Simulation summary

crystal & symmetry & functional & result \\
\hline
TaW2Mo & #44 & DFT-LDA & unit cell volume (8 atoms) 126.3 Å³; volume per atom 15.79 Å³ \\
V8Au & #139 & r2SCAN meta-GGA & unit cell volume 246.4 Å³; number of atoms in the cell 18 \\
SnO2 & #1 & rigid-ion Morse (force field) & unit cell volume (Z = 4) 383.4 Å³ \\
Cs2PbO3 & Cmcm & HSE06 hybrid DFT & unit cell volume 544.3 Å³; number of atoms in the cell 24 \\
CaScH5 & C2/c & r2SCAN meta-GGA & unit cell volume 280.0 Å³; number of atoms in the cell 28 \\
NiHf & #11 & vdW-DF-cx & unit cell volume (4 atoms) 63.23 Å³ \\
MoAl & #166 & PW91 & unit cell volume (hexagonal axes, 6 atoms) 94.28 Å³; volume per atom 15.71 Å³ \\
TbPtSi & #62 & r2SCAN meta-GGA & unit cell volume 224.5 Å³; number of formula units Z 4 \\
ScPdZn & #189 & r2SCAN meta-GGA & unit cell volume 153.7 Å³; number of formula units Z 3 \\
Li5Mn3O8 & #10 & r²SCAN+U & unit cell volume (16 atoms) 136.0 Å³ \\
Ca3VO4 & #221 & GGA-PBEsol & unit cell volume 99.12 Å³; number of atoms in the cell 8 \\
cubic Laves phase LuIr2 & - & LAK & unit cell volume 426.0 Å³; number of atoms in the cell 24 \\
Sc2TiZn & #123 & r2SCAN meta-GGA & unit cell volume 79.68 Å³; number of atoms in the cell 4 \\
zircon-type YAsO4 & #141 & PW91 & unit cell volume 326.9 Å³; number of atoms in the cell 24 \\
FePdSbO5 & #2 & r²SCAN+U+rVV10 & unit cell volume 191.5 Å³; number of atoms in the cell 16 \\
ScY2GaN4 & R-3m & PET-OMat-S (machine-learned potential) & unit cell volume (hexagonal axes) 304.0 Å³; number of atoms in the cell 24 \\
ordered Hg0.2Cd0.8Te & #160 & PET-MAD-S 1.6 (machine-learned potential) & unit cell volume (hexagonal axes, 30 atoms) 1058 Å³ \\
SrCeO3 & #156 & r2SCAN meta-GGA & unit cell volume 76.70 Å³; number of formula units Z 1; volume per atom 15.34 Å³ \\
211 MAX phase Ta2AlC & - & r2SCAN meta-GGA & unit cell volume (Z = 2) 114.1 Å³ \\
LaInSi2 & #164 & SCAN+rVV10 & unit cell volume (8 atoms) 186.8 Å³ \\
Ba2CaP2 & #72 & r²SCAN+rVV10 & unit cell volume (20 atoms) 662.4 Å³ \\
FeIr2Zn & #225 & r2SCAN meta-GGA & unit cell volume (16 atoms) 215.2 Å³ \\
RbO3I & #160 & GGA-PBEsol & unit cell volume (hexagonal axes, 15 atoms) 267.8 Å³; volume per atom 17.85 Å³ \\
Li6TaSe4Br3 & #146 & r2SCAN meta-GGA & unit cell volume (hexagonal axes, 42 atoms) 1056 Å³ \\
η-carbide Mo4Co2C & - & r2SCAN meta-GGA & unit cell volume 1421 Å³; number of formula units Z 16; volume per atom 12.69 Å³ \\
BaMgInSn2 & I-4m2 & r2SCAN meta-GGA & unit cell volume (10 atoms) 303.4 Å³ \\
ScInS3 & #11 & r2SCAN meta-GGA & unit cell volume (10 atoms) 233.1 Å³ \\
V3Fe3Sn4 & #8 & r2SCAN meta-GGA & unit cell volume 349.0 Å³; number of formula units Z 2; volume per atom 17.45 Å³ \\
TaFeNiAl & #216 & PET-OMat-S (machine-learned potential) & unit cell volume 211.9 Å³; number of formula units Z 4 \\
CaCu4P2 & #136 & r²SCAN+rVV10 & unit cell volume 196.1 Å³; number of formula units Z 2; volume per atom 14.01 Å³ \\
AgNaIn2Se4 & I-42m & GGA-PBEsol & unit cell volume 457.3 Å³; number of atoms in the cell 16 \\
Os2Ga5Si & #12 & revTPSS & unit cell volume (32 atoms) 549.4 Å³; volume per atom 17.17 Å³ \\